First-principles data

| compound | symmetry | case | method | remark | result | measured |
|---|---|---|---|---|---|---|
| Ba3SrAg4Te6 | Cm | - | PET-OMAD-S (machine-learned potential) | - | lowest optical phonon frequency at Γ (imaginary shown as negative) 32.35 cm^-1 | - |
| Li2GeTe3 | Imm2 | - | PBEsol | - | lowest optical phonon frequency at Γ (imaginary shown as negative) 13.28 cm^-1 | - |
| Mg3LuTe4 | Cmmm | - | PET-OMat-S (machine-learned potential) | - | lowest optical phonon frequency at Γ (imaginary shown as negative) 41.13 cm^-1 | - |
| Mn5Co | P-62m | - | r2SCAN | doubtful | lowest optical phonon frequency at Γ (imaginary shown as negative) 142.5 cm^-1 | - |
| Y2SeH4 | R-3m | - | HSEsol | - | lowest optical phonon frequency at Γ (imaginary shown as negative) 116.3 cm^-1 | - |
| HgB2C8N8 | P-3m1 | - | r²SCAN+D3(BJ) | - | lowest optical phonon frequency at Γ (imaginary shown as negative) 16.66 cm^-1 | - |
| LaIr2AsSi | I4mm | - | PBEsol | - | lowest optical phonon frequency at Γ (imaginary shown as negative) 96.02 cm^-1 | - |
| TiPd7Cu4 | P-3m1 | - | MACE-MPA-0 (machine-learned potential) | - | lowest optical phonon frequency at Γ (imaginary shown as negative) 52.21 cm^-1 | - |
| Y2O2Te | I4/mmm | ε_biax = +2% in the (110) plane, all other strains zero | PBEsol | - | lowest optical phonon frequency at Γ (imaginary shown as negative) 51.34 cm^-1; mean high-frequency relative permittivity 7.181; zero-frequency electronic refractive index (directional average) 2.680 | - |
| RuPt2RhAl2 | P-4m2 | - | PBEsol | - | lowest optical phonon frequency at Γ (imaginary shown as negative) 84.80 cm^-1 | - |
| BaSrCa2P2O | I4mm | uniaxially strained by +1% along [001] | r2SCAN | - | lowest optical phonon frequency at Γ (imaginary shown as negative) 81.66 cm^-1 | - |
| MgIrGa | I4mm | ε_biax = +2% in the (001) plane, all other strains zero | r2SCAN | - | lowest optical phonon frequency at Γ (imaginary shown as negative) 153.2 cm^-1 | - |
| CoGaGe | F-43m | - | PBEsol | - | lowest optical phonon frequency at Γ (imaginary shown as negative) 184.8 cm^-1 | - |
| 10H-ZnS | - | -0.8% (0001) biaxial strain | PBEsol | - | lowest optical phonon frequency at Γ (imaginary shown as negative) 27.13 cm^-1; mean high-frequency relative permittivity 6.085; zero-frequency electronic refractive index (directional average) 2.467; linear birefringence (e-ray index minus o-ray index) 0.020 | unstrained ZnS (phase not stated): refractive index = 2.356 (Ag-activated); unstrained ZnS (wurtzite, P63mc): size of the birefringence = 0.004 (single crystal, at 1400 nm); unstrained ZnS (zinc blende, F-43m): electronic permittivity = 5.1 |
| PtPdNi5 | Imm2 | - | EAM (force field) | - | lowest optical phonon frequency at Γ (imaginary shown as negative) 63.52 cm^-1 | - |
| MoZnAl2 | I-4m2 | - | PBEsol | - | lowest optical phonon frequency at Γ (imaginary shown as negative) 151.7 cm^-1 | - |
| CaLaNS | R3m | - | PET-MAD-S 1.6 (machine-learned potential) | - | lowest optical phonon frequency at Γ (imaginary shown as negative) 119.7 cm^-1; Tr(κL)/3 at 300 K 5.510 W m-1 K-1; phonon thermal conductivity κph in the plane normal to c at 300 K 5.559 W m-1 K-1; lattice thermal conductivity parallel to c (300 K) 5.411 W m-1 K-1; directionally averaged lattice thermal conductivity at 300 K without isotope scattering 5.532 W m-1 K-1 | - |
| beta-BeO | - | pressurized to 10 GPa | PBEsol | - | lowest optical phonon frequency at Γ (imaginary shown as negative) 165.2 cm^-1; Tr(κL)/3 at 300 K 280.9 W m-1 K-1; phonon thermal conductivity κph in the plane normal to c at 300 K 229.4 W m-1 K-1; lattice thermal conductivity parallel to c (300 K) 384.1 W m-1 K-1; directionally averaged lattice thermal conductivity at 300 K without isotope scattering 284.0 W m-1 K-1 | BeO (P63mc) at ambient pressure: thermal conductivity = 220 W/(m K), thermal conductivity = 272 W/(m K) (ceramic, 300 K, 2% porosity); BeO (bromellite, P63mc) at ambient pressure: thermal conductivity = 370 W/(m K) (in the basal plane) |
| L12 Ni3Co | Pm-3m | - | MACE-MPA-0 (machine-learned potential) | - | lowest optical phonon frequency at Γ (imaginary shown as negative) 188.1 cm^-1 | - |
| ZnInPS | R3m | cell parameters taken from ZnGaPS | PBEsol | - | lowest optical phonon frequency at Γ (imaginary shown as negative) 34.61 cm^-1 | - |
| Sn2Cd4SeTe5 | P3m1 | - | r2SCAN | - | lowest optical phonon frequency at Γ (imaginary shown as negative) 21.50 cm^-1 | - |
| lithium niobite (LiNbO2) | - | +1% (10-10) biaxial strain | SOGGA | - | lowest optical phonon frequency at Γ (imaginary shown as negative) 66.44 cm^-1; mean high-frequency relative permittivity 8.514; zero-frequency electronic refractive index (directional average) 2.918 | - |
| TiPd2 | I4/mmm | - | r2SCAN | - | lowest optical phonon frequency at Γ (imaginary shown as negative) 137.5 cm^-1 | - |
| C14H8S6 | P21/c | pressurized to 2 GPa | r²SCAN+D3(BJ) | - | lowest optical phonon frequency at Γ (imaginary shown as negative) 19.42 cm^-1 | - |
| HfS3 | P21/m | - | rVV10 | - | lowest optical phonon frequency at Γ (imaginary shown as negative) 68.35 cm^-1 | - |
| CdSnAsSb | R3m | uniaxially strained by +1.5% along [0001] | PET-OMat-S (machine-learned potential) | - | lowest optical phonon frequency at Γ (imaginary shown as negative) 35.58 cm^-1 | - |
| YCo2NiB | P4/mmm | cell parameters taken from YRh2NiB | PBEsol | - | lowest optical phonon frequency at Γ (imaginary shown as negative) 36.90 cm^-1 | - |
| Mg3HgO4 | Pmmm | - | SevenNet-0 (machine-learned potential) | - | lowest optical phonon frequency at Γ (imaginary shown as negative) -127.6 cm^-1 | - |
| La2SnSe | P4/mmm | - | HSE06 | - | lowest optical phonon frequency at Γ (imaginary shown as negative) 64.55 cm^-1 | - |
| Ga5N3As2 | R3m | pressurized to 7.5 GPa | r2SCAN | - | lowest optical phonon frequency at Γ (imaginary shown as negative) 43.68 cm^-1 | - |
| HfTiO4 | I41md | uniaxially strained by +1.2% along [001] | r2SCAN | - | lowest optical phonon frequency at Γ (imaginary shown as negative) 35.06 cm^-1 | - |
| Hf5TiS6 | P-62m | +2% biaxial strain in the (0001) plane, other dimensions held | r2SCAN | - | lowest optical phonon frequency at Γ (imaginary shown as negative) 118.9 cm^-1 | - |